formula	space group	theory	mean plasma frequency [eV]
Ga2Ni2Y	P4/nmm	r²SCAN+rVV10, from the Fermi surface	4.68
SiTa2V3	P63/mmc	r²SCAN, from the Fermi surface	3.45
Al7Au3Ho	R-3c	r²SCAN+rVV10, from the Fermi surface	3.58
NbS4Te	P21/c	r²SCAN, from the Fermi surface	3.59
Cl3Ge	R-3c	r²SCAN+rVV10, from the Fermi surface	2.33